First-principles data

CuGeF6 [P-1] by DFT (r2SCAN) -> average vibrational frequency of the copper atoms 209 cm^-1, average vibrational frequency of the germanium atoms 309 cm^-1, average vibrational frequency of the fluorine atoms 334 cm^-1
BeTl2Br4 [P21/m] by r²SCAN+rVV10 -> average vibrational frequency of the thallium atoms 39 cm^-1, average vibrational frequency of the beryllium atoms 456 cm^-1, average vibrational frequency of the bromine atoms 96 cm^-1
BeCdSe2 [Pmc21] by DFT (r2SCAN) -> average vibrational frequency of the cadmium atoms 104 cm^-1, average vibrational frequency of the beryllium atoms 423 cm^-1, average vibrational frequency of the selenium atoms 155 cm^-1
MgK6Br8 [Fm-3m] by r²SCAN+rVV10 -> average vibrational frequency of the potassium atoms 115 cm^-1, average vibrational frequency of the magnesium atoms 198 cm^-1, average vibrational frequency of the bromine atoms 85 cm^-1
Zr3GaO [Cmcm] by DFT (r2SCAN) -> average vibrational frequency of the zirconium atoms 170 cm^-1, average vibrational frequency of the gallium atoms 176 cm^-1, average vibrational frequency of the oxygen atoms 380 cm^-1
MgBe2P2 [P-3m1] by DFT (r2SCAN) -> average vibrational frequency of the magnesium atoms 208 cm^-1, average vibrational frequency of the beryllium atoms 437 cm^-1, average vibrational frequency of the phosphorus atoms 287 cm^-1
Lu2Si2O7 [C2/m] by DFT (r2SCAN) -> average vibrational frequency of the lutetium atoms 138 cm^-1, average vibrational frequency of the silicon atoms 593 cm^-1, average vibrational frequency of the oxygen atoms 497 cm^-1
CrGaSe3 [Cmc21] by r²SCAN+rVV10 -> average vibrational frequency of the gallium atoms 180 cm^-1, average vibrational frequency of the chromium atoms 219 cm^-1, average vibrational frequency of the selenium atoms 157 cm^-1
K2TiI6O18 [R-3] by DFT (r2SCAN) -> average vibrational frequency of the potassium atoms 112 cm^-1, average vibrational frequency of the titanium atoms 301 cm^-1, average vibrational frequency of the iodine atoms 192 cm^-1, average vibrational frequency of the oxygen atoms 406 cm^-1
M'-type TaDyO4 by DFT (r2SCAN) -> average vibrational frequency of the dysprosium atoms 140 cm^-1, average vibrational frequency of the tantalum atoms 188 cm^-1, average vibrational frequency of the oxygen atoms 462 cm^-1
BaAsF5 [P-1] by DFT (r2SCAN) -> average vibrational frequency of the barium atoms 97 cm^-1, average vibrational frequency of the arsenic atoms 224 cm^-1, average vibrational frequency of the fluorine atoms 261 cm^-1
NiSiB2O6 [R-3] by r²SCAN+U -> average vibrational frequency of the nickel atoms 216 cm^-1, average vibrational frequency of the silicon atoms 499 cm^-1, average vibrational frequency of the boron atoms 917 cm^-1, average vibrational frequency of the oxygen atoms 590 cm^-1
BaSrTiO4 [I4mm] by DFT (r2SCAN) -> average vibrational frequency of the barium atoms 119 cm^-1, average vibrational frequency of the strontium atoms 125 cm^-1, average vibrational frequency of the titanium atoms 298 cm^-1, average vibrational frequency of the oxygen atoms 362 cm^-1
IrGaSrO5 [C2/c] by DFT (r2SCAN) -> average vibrational frequency of the strontium atoms 140 cm^-1, average vibrational frequency of the gallium atoms 245 cm^-1, average vibrational frequency of the iridium atoms 198 cm^-1, average vibrational frequency of the oxygen atoms 455 cm^-1
TeO3 [Pnma] by DFT (r2SCAN) -> average vibrational frequency of the tellurium atoms 261 cm^-1, average vibrational frequency of the oxygen atoms 467 cm^-1
AlCuCa2O5 [Ima2] by DFT (r2SCAN) -> average phonon frequency 359 cm^-1, Debye temp. (from avg. phonon frequency) 688 K, widest gap in the phonon density of states 98 cm^-1, ZPE 66.7 meV per atom, specific heat c_v at 298 K 0.688 J/g·K
IrNbSi [Pnma] by DFT (r2SCAN) -> average vibrational frequency of the niobium atoms 181 cm^-1, average vibrational frequency of the iridium atoms 143 cm^-1, average vibrational frequency of the silicon atoms 376 cm^-1
monoclinic MgBa2Si2O7 by DFT (r2SCAN) -> average vibrational frequency of the barium atoms 101 cm^-1, average vibrational frequency of the magnesium atoms 361 cm^-1, average vibrational frequency of the silicon atoms 586 cm^-1, average vibrational frequency of the oxygen atoms 467 cm^-1
3R-CuYO2 by DFT (r2SCAN) -> average vibrational frequency of the yttrium atoms 181 cm^-1, average vibrational frequency of the copper atoms 159 cm^-1, average vibrational frequency of the oxygen atoms 435 cm^-1
Pt2Ca2Ge [C2/c] by DFT (r2SCAN) -> average vibrational frequency of the calcium atoms 168 cm^-1, average vibrational frequency of the platinum atoms 95 cm^-1, average vibrational frequency of the germanium atoms 155 cm^-1
anti-Th3P4-type La4Sb3 by r²SCAN+rVV10 -> average vibrational frequency of the lanthanum atoms 90 cm^-1, average vibrational frequency of the antimony atoms 106 cm^-1
La2O2(CO3) [C2/c] by DFT (r2SCAN) -> average vibrational frequency of the lanthanum atoms 141 cm^-1, average vibrational frequency of the carbon atoms 1007 cm^-1, average vibrational frequency of the oxygen atoms 436 cm^-1
MnSiB2O6 [R-3] by r²SCAN+U -> average vibrational frequency of the manganese atoms 179 cm^-1, average vibrational frequency of the silicon atoms 496 cm^-1, average vibrational frequency of the boron atoms 915 cm^-1, average vibrational frequency of the oxygen atoms 572 cm^-1